Calculated properties

Formula; Symmetry; Theory; Result
ScMgCo3Ni; R3m; DFT-r2SCAN; "cell volume (hexagonal axes) 240.5 Å³; number of atoms in the cell 18"
Tl2SrSe2; P-3m1; DFT-r2SCAN; unit cell volume (5 atoms) 166.4 Å³
Zn6Si2NF; Fm-3m; DFT-r2SCAN; "unit cell volume 582.0 Å³; number of formula units Z 4; volume per atom 14.55 Å³"
InBiSe2; R3m; DFT (LDA); volume of the unit cell (hexagonal axes, Z = 3) 329.3 Å³
Zn6SSe2Te3; P3m1; Stillinger-Weber (force field); unit cell volume (12 atoms) 301.9 Å³
ErGa2; P6/mmm; DFT-r2SCAN; "cell volume V 60.57 Å³; number of atoms in the cell 3"
TaNb2S2Se4; P3m1; rVV10; "conventional cell volume (Z = 1) 196.3 Å³; volume per atom 21.81 Å³"
Cu7S5SeTe; R3m; DFT-PBEsol; "cell volume V (hexagonal axes) 761.6 Å³; number of atoms in the cell 42; volume per atom 18.13 Å³"
FePdOSe; Pm; DFT (LDA); cell volume (8 atoms) 102.5 Å³
Cu2CdTiSe2Te2; Fmm2; DFT-PBEsol; unit cell volume (Z = 4) 808.0 Å³
TlHBr2; I4/mcm; DFT-HSE06; "unit-cell volume 470.4 Å³; number of formula units Z 4; volume per atom 29.40 Å³"
Sc3As2Se; P-3m1; DFT-r2SCAN; "conventional cell volume 123.6 Å³; number of atoms in the cell 6"